Calculated properties

r2SCAN meta-GGA run on LaFe9Al2 (P4/mbm, tetragonal) finished: unit-cell volume (Z = 2) = 345.6 Å³
DFT (PBEsol) run on Zr4VB3N2 (R-3m, rhombohedral) finished: unit cell volume (hexagonal axes, Z = 3) = 369.0 Å³
optB86b-vdW run on In4Ga2AsSb5 (P3m1) finished: volume of the conventional unit cell (12 atoms) = 387.9 Å³
r2SCAN meta-GGA run on NbRuNiCu (Pmmm, orthorhombic) finished: unit-cell volume = 52.81 Å³, number of formula units Z = 1
DFT-LDA run on trigonal tellurium (P3221, trigonal) finished: unit cell volume = 96.33 Å³, number of atoms in the cell = 3
rev-vdW-DF2 run on CaSeS (Cmcm, orthorhombic) finished: unit cell volume (Z = 4) = 291.1 Å³
MACE-MPA-0 (machine-learned potential) run on pyrochlore Sn2Ta2O7 finished: conventional cell volume (Z = 8) = 1232 Å³
PET-OMat-S+D3(BJ) (machine-learned potential) run on rhombohedral lanthanum oxide fluoride finished: unit-cell volume (hexagonal axes) = 284.9 Å³, number of atoms in the cell = 18
r2SCAN meta-GGA run on HfNbZr2Ti2N6 (Amm2) finished: unit cell volume = 264.6 Å³, number of atoms in the cell = 24
PET-MAD-S 1.6+D3(BJ) (machine-learned potential) run on CdI2-type hafnium(IV) sulfide finished: cell volume V (Z = 1) = 67.09 Å³
r2SCAN meta-GGA run on Nb3Sn2 (P4/mbm, tetragonal) finished: conventional cell volume (10 atoms) = 198.2 Å³
PBE+D3(BJ) run on B4N3Sb (P-6m2) finished: conventional cell volume (8 atoms) = 100.3 Å³, volume per atom = 12.54 Å³